DFT results

According to r2SCAN, a (0 0 1) slab of Sc2(SeO3)(SeO4)(TeO3) [#14] (top layer O, then O, Se and Te, from the bulk band edges) has a surface ionization energy of 7.9 eV.

At the PBEsol level, In4NSb3 [P3m1] shows a formation energy of 0.2 eV/atom.

According to r²SCAN+rVV10, beryllium dibromide [#72] has an elastic constant (C44) of 7.7 GPa, an elastic constant (C55) of 4.7 GPa and an elastic constant (C66) of 9.5 GPa.

At the r²SCAN+rVV10 level, AgCuI2Br6 [#2] shows a formation energy of -0.2 eV/atom.

According to r²SCAN+rVV10, TlPdPaSe3 [#63] has a hole mass (along a) of 1.4 m_e, a hole mass (along c) of 3.7 m_e and a hole mass (along b) of 5.6 m_e.

According to r2SCAN, Ti3Se4 [#176] has a magnetisation of 0.004 T and a spin polarisation at Fermi level of -9 %.

According to HSE06, titanium(IV) oxide [#227] has a calculated band gap of 4.9 eV. In the lab, TiO2 (phase not stated) shows a band gap of 3.0 eV (298 K).

According to r²SCAN with HSE06 band edges, a vacant S site in 3R beta-cuprous thiocyanate (chemical potential limit: equilibrium with host decomposition phases) has a formation energy with Fermi level in mid gap of 0.75 eV.

At the AM05 level, Co4N [Pm-3m] (+1.5% biaxial strain in the (001) plane) shows a volume of 10 Å³/atom.

At the r2SCAN level, Hf3S4 [#65] shows a shear modulus of 54.2 GPa, a Young's modulus of 140 GPa, a Poisson ratio of 0.29, a density of 8.33 g/cm³, a hydrostatic bulk modulus of 113 GPa and a universal anisotropy index of 2.4.

According to r²SCAN+rVV10 with HSE06 band edges, Mo(100) on HfGeO4(001) (remark: this method failed a lab check: a barrier's change between two metals on one substrate) has an electron barrier of 2.47 eV and a hole barrier of 3.77 eV.

At the r²SCAN+U level, BaCoSiO4 [P63] shows an electron density of states mass of 0.61 m_e, an effective density of conduction states at 300 K of 1.2e+19 per cm³, a distance to the next conduction band of its spin of 0.12 eV, a hole mass of 43 m_e, a hole density of states mass of 17 m_e and an effective density of valence states at 300 K of 1.8e+21 per cm³.

At the r²SCAN+U level, BaMn2Si2O7 [#15] shows a density of 4.15 g/cm³ and an energy above competing phases of -5 meV/atom.

At the r²SCAN+rVV10 level, Rb2Cu2VTe4 [#21] shows a mean Bader basin volume (Rb) of 28.1 Å³, a mean Bader basin volume (Cu) of 16.4 Å³, a mean Bader basin volume (V) of 12.7 Å³ and a mean Bader basin volume (Te) of 41.7 Å³.

According to r²SCAN+rVV10, AuTe2Cl [#63] has a permittivity at 633 nm (ε1) of 10 and a permittivity at 633 nm (ε2) of 16.

According to r2SCAN, Cu2HfSi [#63] has a field gradient Vzz (Cu) of -1.23 ×10²¹ V/m², a field gradient's asymmetry (Cu) of 0.94, a quadrupole coupling size (Cu) of 6.54 MHz, a highest NQR line (Cu) of 3.72 MHz, a field gradient Vzz (Hf) of -7.62 ×10²¹ V/m² and a field gradient's asymmetry (Hf) of 0.76.

At the r²SCAN+rVV10 level, AlPSe4 [#23] (temperature: 600 K) shows a frequency below which heat is carried (50%) of 64 cm-1 and a frequency below which heat is carried (90%) of 181 cm-1.

At the r²SCAN with HSE06 band edges level, a Ta dopant on a Ti site in RTP [#33] (at (0.13, 0.5, 0.57) on Wyckoff site 4a, growth optimized to form this defect) (remark: further charges may be stable; Its formation energy is below zero at every Fermi level, so either the crystal takes up this defect in bulk, or a competing phase that would limit it isn't listed) shows a formation energy with Fermi level in mid gap of -1.68 eV.

At the r²SCAN with HSE06 band edges level, Ti vacancy in La2Ti2SiO9 [C2/m] (site 4g at 0 0.24 0, in the growth that favours it most) shows a formation energy with Fermi level at valence band top (charge +4) of 3.63 eV, a formation energy with Fermi level at valence band top (charge +3) of 3.54 eV, a formation energy with Fermi level at valence band top (charge +2) of 3.74 eV, a formation energy with Fermi level at valence band top (charge +1) of 4.78 eV, a formation energy with Fermi level at valence band top (charge 0) of 6.17 eV and a formation energy with Fermi level at valence band top (charge -1) of 7.48 eV.

At the r2SCAN level, Ti3NbSe2 [#99] shows a density of 5.71 g/cm³, an energy above competing phases of 62 meV/atom, a cohesive energy of 5.09 eV/atom and a states at Fermi level of 0.71 per eV per atom.

At the r2SCAN level, ScZrAl4 [F-43m] shows a calculated band gap of 0.0 eV.

According to r2SCAN, the (110) surface of Ga2Si2O7 [C2/m] has a surface energy of 0.7 J/m2.

At the r2SCAN level, SrSiN2 [#14] shows a density of 4.33 g/cm³, an energy above competing phases of -90 meV/atom and a cohesive energy of 5.40 eV/atom.

According to r²SCAN+rVV10, melt-quenched amorphous AlCaSiON (24.5 at.% Al, 13.6 at.% Ca, 7.3 at.% Si, 33.8 at.% O and 20.7 at.% N) (remark: a learned potential made the glass; this method failed its lab check; its conductivities tend to be low) has a Allen-Feldman thermal conductivity (100 K) of 0.487 W/(m K), a Allen-Feldman thermal conductivity (150 K) of 0.720 W/(m K), a Allen-Feldman thermal conductivity (200 K) of 0.884 W/(m K), a Allen-Feldman thermal conductivity (250 K) of 1.00 W/(m K), a Allen-Feldman thermal conductivity (400 K) of 1.19 W/(m K) and a Allen-Feldman thermal conductivity (500 K) of 1.25 W/(m K).